Simulation summary

Within r2SCAN+U and HSE06, CaLaMnNbO6 (space group Pc) is found to have a stiffness coefficient c46 of 0.7 GPa. Within HSE06, CuNb2O6 (space group P-1, #2) is found to have a high-frequency dielectric constant of 4.45, a n of 2.11, a linear birefringence of 0.256, an electronic zero-frequency reflectivity R(0) of 0.127 and an electronic polarisability of 14.3 Å³ per formula unit. Within r2SCAN, Sc5Si2Bi (space group I4/mcm, #140) is found to have a magnetic moment on the silicon atom of -0.03 μ_B and a magnetic moment on the bismuth atom of -0.05 μ_B. AlB2-type ScB2 (space group P6/mmm, #191) (T/K = 600) was studied in r2SCAN, where its median phonon MFP for thermal transport equals 39 nm, its v_median of heat-carrying phonons equals 6.2 km/s and its median τ of heat-carrying phonons equals 6.2 ps. Within r2SCAN+rVV10, Cmce Ga(111) on P63/mmc AgAlO2(10-10) is found to have a shortest interatomic distance across the interface of 1.90 Å and an interface dipole potential step ΔV of 0.0477 eV. Within r2SCAN, Zr5TiGa3 (space group P63/mcm, #193) is found to have a partial DOS of Zr 4d states at EF per eV and Zr atom of 0.98, a partial DOS of Ti 3d states at EF per eV and Ti atom of 0.67, a partial DOS of Ga 4s states at EF per eV and Ga atom of 0.020 and a partial DOS of Ga 4p states at EF per eV and Ga atom of 0.19. Na2Cu2PuSe4 (space group C2/m, #12) was studied in r2SCAN, where its band center ε_4p − EF of occupied Se states equals -2.97 eV. cinnabar-type HgSe (space group P3221) (+3% biaxial strain in the (11-20) plane) was studied in r2SCAN+D3(BJ), where its strain energy equals 6.679 meV atom⁻¹ and its average in-plane normal stress (+ tensile, − compressive) equals 1.262 GPa. Within r2SCAN+rVV10, Nb5Pd2 (space group I4/mmm, #139) is found to have a net magnetization of 0.00 Bohr magnetons per atom. In2RhS4 (space group Imma) was studied in r2SCAN, where its L* value equals 58, its a* equals -2, its CIELAB b* equals -6 and its C* value in CIELAB color space equals 7. Ca substituting for Y in YP5 (space group P21/m) (1 in 6) was studied in HSE06, where its calculated maximum bandgap in the neighbourhood of the Fermi energy equals 0.483 eV and its calculated HOMO-LUMO gap equals 0.000 eV. Within LAK, Ti2Se3Te (space group P3m1) (on the lattice of Mo2Se3Te) is found to have a calculated energy band gap of 0.00 eV. NbW2 (space group Fmmm) was studied in r2SCAN, where its L* value equals 80, its a* equals 2, its CIELAB b* equals 3 and its C* value in CIELAB color space equals 3. Within HSE06, Ba4AsSe2Cl (space group P2/m, #10) is found to have a calculated maximum bandgap in the neighbourhood of the Fermi energy of 1.161 eV and a calculated HOMO-LUMO gap of 1.161 eV. The germanium self-interstitial in monoclinic Cu2GeS3 (under the most favorable growth conditions for the defect) was studied in r2SCAN with HSE06 band edges (remark: further charges may be stable), where its defect formation energy E^f for a mid-gap Fermi level equals 3.15 eV. Co6AlGe (space group P4/mmm, #123) was studied in r2SCAN, where its formation enthalpy equals -0.14 eV atom⁻¹. RbLiU2Se4 (space group Cmcm) was studied in r2SCAN+rVV10, where its magnetic moment on the uranium atom equals 2.63 μ_B. Within r2SCAN with HSE06 band edges, interstitial Ca in Ca2Ti3O8 (space group C2/m) (remark: further charges may be stable) is found to have a (+1/+2) thermodynamic transition level above the valence band edge of 3.65 eV and a (+1/+2) thermodynamic transition level below the conduction band edge of 0.77 eV. BaIr2GaAs (space group I4mm, #107) was studied in r2SCAN, where its ρ (I ∥ a) at room temperature equals 36 μΩ·cm and its ρc(300 K) equals 16 μΩ·cm. A tellurium-on-fluorine antisite defect in BaAgTeF (space group P4/nmm, #129) was studied in HSE06, where its (0/+1) thermodynamic transition level above the valence band edge equals 0.48 eV, its donor ionization energy (0/+1) equals 2.04 eV, its acceptor ionization energy (−1/0) equals 0.82 eV and its (−1/0) thermodynamic transition level below the conduction band edge equals 1.70 eV. FeCuSb (space group P4/nmm, #129) was studied in r2SCAN, where its mean Bader effective charge QB of Fe equals 0.28 e, its mean Bader effective charge QB of Cu equals -0.11 e and its mean Bader effective charge QB of Sb equals -0.18 e. MgCdTe2 (space group Pmn21) was studied in r2SCAN and r2SCAN+rVV10, where its total (electronic + ionic) dielectric constant equals 8.6. Li5V4B10F2 (space group R-3m, #166) was studied in r2SCAN, where its modulus of rigidity equals 61 GPa and its Young's modulus E equals 152 GPa. Within r2SCAN+rVV10, Bi4Sn2Te9 (space group P-3m1, #164) (without spin polarization) is found to have a V/N of 34.0 Å³/atom. Within r2SCAN, SrNiPdGe2 (space group I-4m2, #119) is found to have a bare Drude plasma energy of 5.22 eV, a smallest principal Drude plasma energy ħω_p of 5.11 eV, a lowest bulk plasmon energy of 13.98 eV, a −Re(ε)/Im(ε) at a wavelength of 633 nm of 0.09, a solar absorptance αs (opaque) of 43 % and a daylight transmittance of a 10 nm film of 42 %. Ca4HoO(BO3)3 (space group Cm, #8) was studied in r2SCAN (remark: signs depend on the cell's orientation), where its piezoelectric polarisation per unit strain, e11 equals 0.23 C/m2, its piezoelectric polarisation per unit strain, e12 equals 0.48 C/m2, its piezoelectric polarisation per unit strain, e13 equals -0.20 C/m2, its piezoelectric polarisation per unit strain, e15 equals 0.22 C/m2, its piezoelectric polarisation per unit strain, e24 equals 0.25 C/m2 and its piezoelectric polarisation per unit strain, e26 equals 0.60 C/m2. GdCu2O4 (space group C2/c, #15) was studied in r2SCAN, where its thermal expansion coefficient along the a axis at room temperature equals 8.7 ppm/K, its b-axis CTE at room temperature equals 5.3 ppm/K and its coefficient of thermal expansion (CTE) in the c direction at room temperature equals 7.7 ppm/K. Within r2SCAN + spin-orbit coupling, electrons in the conduction band of CaCuAs (space group P63/mmc, #194) (remark: The undoped crystal's own electrons and holes change the coefficient by 10 μV/K or more up to 10¹⁹ per cm³ at 300 K, up to 10²⁰ at 600 K and up to 10²⁰ at 900 K, and the second set's often at heavier doping and lower temperature too. Those values, of which some even have their sign reversed, hang on the gap, and on giving electrons and holes the same relaxation time. r2SCAN usually makes a gap too narrow. HSE06 gives these bands a gap of 0.48 eV) is found to have a (PF/τ)_max (300 K) of 26 ×10¹⁰ W/(m K² s), a (PF/τ)_max (600 K) of 81 ×10¹⁰ W/(m K² s) and a (PF/τ)_max (900 K) of 120 ×10¹⁰ W/(m K² s). Within r2SCAN, Mg6Ga12Sn (space group R-3, #148) is found to have an electronic density of states N(EF) with SO coupling of 0.37 per eV per atom. CsCdIBr2 (space group P21/m) was studied in r2SCAN+rVV10, where its electric field gradient Vzz at I equals 39.7 ×10²¹ V/m², its asymmetry parameter η of the I EFG tensor equals 0.18, its magnitude of e²qQ/h at the I site equals 661 MHz and its I NQR frequency ν_NQR (highest line) equals 197 MHz. Arsenic incorporated on the antimony sublattice (site 1 of 3) in hexagonal Sb2Te (on 1 of 24 sublattice sites) was studied in SOGGA (remark: doubtful), where its density of states within about 0.4 eV of the Fermi energy equals 0.168 states/eV per atom. Within r2SCAN, La3Re2O9 (space group P-1, #2) is found to have an E_hull of 0.0 meV atom⁻¹, an E_coh of 6.64 eV atom⁻¹, a crystal density of 7.95 g/cm³ and a formation energy with SOC of -2.887 eV atom⁻¹.